1. Al6Ga2Ru (No. 189): PBEsol (remark: without LO-TO splitting) top zone-centre optical mode 329 cm-1
2. B3Ba4LiN6 (No. 229): SOGGA11-X theoretical energy band gap 5.02 eV
3. AgFeSn4 (No. 140): r2SCAN Fermi-level density of states g(EF) in the presence of SOC 0.30 per eV per atom
4. Au4In4BiSb (P-3m1), 2 + 2 superlattice: r2SCAN density of states within about 0.4 eV of the Fermi energy 0.413 states/eV per atom
5. LaLi3Pu2S6 (No. 12): r2SCAN theoretical minimum direct band gap 0.89 eV, theoretical band gap in the presence of spin-orbit coupling 0.71 eV
6. MnFe4Ni5 (P4/m), (110) surface, 7.8 Å film: PBEsol total magnetic moment per atom 1.74 μB per atom
7. Cl6Hg2Mn (No. 12): r2SCAN+U+rVV10 electron effective mass along b 0.40 mₑ, [101]-direction electron mass 0.43 mₑ, electron m* at 23° relative to [10−1] 0.48 mₑ
8. Mg4Rh7Sb6 (Im-3m): r2SCAN absorptive part of the interband relative permittivity at 3 eV 12, absorptive part of the interband relative permittivity at 5 eV 9.4
9. skutterudite cobalt triarsenide (No. 204): r2SCAN (remark: may be too low, without LO-TO splitting) upper limit of the phonon spectrum 327 cm-1
10. F12TcTl2Zn3 (No. 166): HSE06 theoretical minimum direct band gap 4.49 eV
11. Cl3FPb2 (No. 12): r2SCAN+rVV10 energy separation between the two highest valence bands 0.04 eV
12. BaAu2GeSe4 (I222), (001) surface, ending in AuSe2 over BaGe: r2SCAN+rVV10 isotropic part of the surface stress tensor (positive for tension) 1.0 N/m